First-principles data

Dy₂CdTe₄ [Fd-3m], T/K = 300; r2SCAN+rVV10; frequency below which phonons contribute 50% of κ_L: 20 cm⁻¹; frequency below which phonons contribute 90% of κ_L: 53 cm⁻¹
Cr2S3 [P-31c], at 300 K; r²SCAN; frequency below which phonons contribute 50% of κ_L: 76 cm⁻¹; frequency below which phonons contribute 90% of κ_L: 142 cm⁻¹
RbGd₂CuS₄ [Cmcm], T/K = 600; r²SCAN; frequency below which phonons contribute 50% of κ_L: 43 cm⁻¹; frequency below which phonons contribute 90% of κ_L: 92 cm⁻¹
NbV₂Al [Fm-3m], T/K = 600; r²SCAN; frequency below which phonons contribute 50% of κ_L: 142 cm⁻¹; frequency below which phonons contribute 90% of κ_L: 239 cm⁻¹
farringtonite-type MgCo₂(PO₄)₂, T/K = 300; r2SCAN+U; frequency below which phonons contribute 50% of κ_L: 68 cm⁻¹; frequency below which phonons contribute 90% of κ_L: 167 cm⁻¹
CoMn2Ti2S8 [C2/m], at 300 K; r²SCAN; frequency below which phonons contribute 50% of κ_L: 62 cm⁻¹; frequency below which phonons contribute 90% of κ_L: 143 cm⁻¹
MnO₂ [I4/m], T/K = 600; r2SCAN+U; frequency below which phonons contribute 50% of κ_L: 113 cm⁻¹; frequency below which phonons contribute 90% of κ_L: 283 cm⁻¹
Na2PtO3 [Fddd], at 300 K; r²SCAN; frequency below which phonons contribute 50% of κ_L: 66 cm⁻¹; frequency below which phonons contribute 90% of κ_L: 165 cm⁻¹
Li₇NbO₆ [R3], T/K = 300; r²SCAN; frequency below which phonons contribute 50% of κ_L: 79 cm⁻¹; frequency below which phonons contribute 90% of κ_L: 152 cm⁻¹
CaAs2O6 [P-31m], at 600 K; r²SCAN; frequency below which phonons contribute 50% of κ_L: 113 cm⁻¹; frequency below which phonons contribute 90% of κ_L: 360 cm⁻¹
Mg₃ZnV₈O₁₆ [C2], T/K = 600; r2SCAN+U; frequency below which phonons contribute 50% of κ_L: 75 cm⁻¹; frequency below which phonons contribute 90% of κ_L: 134 cm⁻¹
LaY₇O₁₂ [I2₁2₁2₁], T/K = 600; r²SCAN; frequency below which phonons contribute 50% of κ_L: 51 cm⁻¹; frequency below which phonons contribute 90% of κ_L: 124 cm⁻¹
Ag2ZnSiSe4 [I-4], at 300 K; r²SCAN; frequency below which phonons contribute 50% of κ_L: 32 cm⁻¹; frequency below which phonons contribute 90% of κ_L: 105 cm⁻¹
K2CuP [Cmcm], at 300 K; r2SCAN+rVV10; frequency below which phonons contribute 50% of κ_L: 51 cm⁻¹; frequency below which phonons contribute 90% of κ_L: 123 cm⁻¹
α-quartz-type GaAsO₄, T/K = 300; r²SCAN; frequency below which phonons contribute 50% of κ_L: 46 cm⁻¹; frequency below which phonons contribute 90% of κ_L: 120 cm⁻¹
Ca₂Si [Fm-3m], T/K = 300; r²SCAN; frequency below which phonons contribute 50% of κ_L: 87 cm⁻¹; frequency below which phonons contribute 90% of κ_L: 168 cm⁻¹
Ho₂SiO₄Se [Pbcm], T/K = 300; r²SCAN; frequency below which phonons contribute 50% of κ_L: 54 cm⁻¹; frequency below which phonons contribute 90% of κ_L: 265 cm⁻¹
Nd3Si2O8Cl [Pnma], at 300 K; r²SCAN; frequency below which phonons contribute 50% of κ_L: 59 cm⁻¹; frequency below which phonons contribute 90% of κ_L: 147 cm⁻¹
Ba₂OBr₂ [Ibam], T/K = 300; r2SCAN+rVV10; frequency below which phonons contribute 50% of κ_L: 35 cm⁻¹; frequency below which phonons contribute 90% of κ_L: 160 cm⁻¹
Ba₂InNbO₆ [Fm-3m], T/K = 600; r²SCAN; frequency below which phonons contribute 50% of κ_L: 85 cm⁻¹; frequency below which phonons contribute 90% of κ_L: 247 cm⁻¹
Mg₂InMoO₆ [P1], T/K = 300; r2SCAN+U; frequency below which phonons contribute 50% of κ_L: 63 cm⁻¹; frequency below which phonons contribute 90% of κ_L: 151 cm⁻¹
Ca₆Sn₂Ge [P-62m], T/K = 600; r²SCAN; frequency below which phonons contribute 50% of κ_L: 43 cm⁻¹; frequency below which phonons contribute 90% of κ_L: 120 cm⁻¹
AlPoBr [P2₁/c], T/K = 300; r2SCAN+rVV10; frequency below which phonons contribute 50% of κ_L: 25 cm⁻¹; frequency below which phonons contribute 90% of κ_L: 231 cm⁻¹
α-Fe₆Ga₅, T/K = 600; r²SCAN; frequency below which phonons contribute 50% of κ_L: 51 cm⁻¹; frequency below which phonons contribute 90% of κ_L: 168 cm⁻¹
Ag₂P₂O₇ [C2/c], T/K = 300; r²SCAN; frequency below which phonons contribute 50% of κ_L: 43 cm⁻¹; frequency below which phonons contribute 90% of κ_L: 171 cm⁻¹
Lu(OH)2Cl [Pnma], at 300 K; r2SCAN+rVV10; frequency below which phonons contribute 50% of κ_L: 54 cm⁻¹; frequency below which phonons contribute 90% of κ_L: 159 cm⁻¹
CaO [P6₃/mmc], T/K = 600; r²SCAN; frequency below which phonons contribute 50% of κ_L: 106 cm⁻¹; frequency below which phonons contribute 90% of κ_L: 248 cm⁻¹
Ag2MgSiS4 [I-4], at 300 K; r²SCAN; frequency below which phonons contribute 50% of κ_L: 38 cm⁻¹; frequency below which phonons contribute 90% of κ_L: 225 cm⁻¹
WC-type TaN, T/K = 300; r²SCAN; frequency below which phonons contribute 50% of κ_L: 174 cm⁻¹; frequency below which phonons contribute 90% of κ_L: 222 cm⁻¹
BaSr₃Sn₂ [Pmc2₁], T/K = 600; r²SCAN; frequency below which phonons contribute 50% of κ_L: 29 cm⁻¹; frequency below which phonons contribute 90% of κ_L: 83 cm⁻¹
Ba₂FeS₃ [Pnma], T/K = 300; r2SCAN+rVV10; frequency below which phonons contribute 50% of κ_L: 40 cm⁻¹; frequency below which phonons contribute 90% of κ_L: 92 cm⁻¹
In3AsTe3 [Cm], at 300 K; r2SCAN+rVV10; frequency below which phonons contribute 50% of κ_L: 35 cm⁻¹; frequency below which phonons contribute 90% of κ_L: 60 cm⁻¹